formula & space group & theory & result \\
\hline
Tl2PbSiS4 & Cm & r2SCAN+rVV10 & unit cell volume (Z = 2) 403.0 Å³ \\
Pb$_3$CdTe$_4$ & No. 12 & DFT-LDA & unit-cell volume (Z = 2) 490.8 Å³ \\